Calculations on phosphorus dissolved at low concentration in HfCoSi (Pnma, orthorhombic) with DFT (r2SCAN) (remark: it replaces Si) yield a heat of solution at saturation of 0.03 eV and a change of volume of -2.7 Å³ per solute atom.
With DFT-PBEsol, we obtain for TaMoPt$_6$ (P$\bar{6}$m2, hexagonal) a formation energy of -0.49 eV/atom.
With r2SCAN+rVV10 and r2SCAN, we obtain for Rb$_2$PdTe$_2$ (Immm, orthorhombic) an electron Frohlich coupling of 1.34, an electron polaron binding of 17 meV, an electron polaron mass of 0.63 m_e, a hole Frohlich coupling of 1.75, a hole polaron binding of 22 meV and a mean longitudinal polar phonon of 12 meV.
With DFT-PBEsol, we obtain for Cs$_2$TaOBrCl$_4$ (I4mm, tetragonal) a mean electronic relative permittivity of 3.012, a long-wavelength refractive index (mean over directions) of 1.736 and a birefringence (extraordinary less ordinary index) of -0.043.
With r2SCAN+rVV10, we obtain for C$_{13}$H$_{13}$NOS (P2$_1$, monoclinic) an energy above hull of 200 meV/atom, a cohesive energy of 4.93 eV/atom and a density of 1.35 g/cm³.
Calculations on Sc$_5$Ga$_3$ (P6$_3$/mcm, hexagonal) with DFT (r2SCAN) yield a states at the Fermi level per eV per atom of its element (Sc 3d) of 1.21, a states at the Fermi level per eV per atom of its element (Ga 4s) of 0.011 and a states at the Fermi level per eV per atom of its element (Ga 4p) of 0.65.
Calculations on Nb2VMn3 (P63/mmc) with DFT (r2SCAN) yield a calculated band gap of 0.00 eV.
Calculations on LiInS$_2$ (R$\bar{3}$m, rhombohedral) with PBEsol+D3 yield a lowest optical phonon at the zone centre (negative if imaginary) of 157.5 cm⁻¹.
With DFT (LDA), we obtain for HfMoCN (Pmn2$_1$, orthorhombic) (remark: doubtful: it includes the strain energy of another functional's geometry) a formation energy of -0.73 eV/atom.
With MACE-MPA-0 (machine-learned potential), we obtain for Rh4Fe (I4/m) (remark: not the ground state) a lowest optical phonon at the zone centre (negative if imaginary) of 141.1 cm⁻¹.
Calculations on Mg$_4$Ni$_2$Sn$_5$ (P2/m, monoclinic) with DFT (r2SCAN) yield a resistivity times mean free path along worst axis of 21.6 ×10⁻¹⁶ Ω m².
With DFT (r2SCAN), we obtain for Rb$_2$CuVS$_4$ (Fddd, orthorhombic) a shear modulus of 11 GPa and a Young's modulus of 28 GPa.
With r2SCAN+rVV10, we obtain for C$_{21}$H$_{17}$NO (P2$_1$, monoclinic) a mean Bader basin volume (C) of 10.5 Å³, a mean Bader basin volume (H) of 6.2 Å³, a mean Bader basin volume (O) of 19.3 Å³ and a mean Bader basin volume (N) of 10.7 Å³.
With B1WC, we obtain for H$_3$CdSBr$_3$ (P1, triclinic) (lattice parameters set to H$_3$CdSI$_3$ values) a calculated band gap of 3.81 eV.
Calculations on matlockite-type CaHCl with DFT (r2SCAN) yield an electron density of states mass of 0.70 m_e, an effective density of conduction states at 300 K of 1.5e+19 per cm³, a distance to the next conduction band of 1.06 eV, a hole mass of 5.6 m_e, a hole density of states mass of 8.1 m_e and an effective density of valence states at 300 K of 5.7e+20 per cm³.
With DFT (r2SCAN), we obtain for Ta$_4$ZnSiC$_2$ (P$\bar{6}$m2, hexagonal) a nearest neighbours (Ta–C) of 2.17 Å, a nearest neighbours (Ta–Si) of 2.62 Å and a nearest neighbours (Ta–Zn) of 2.83 Å.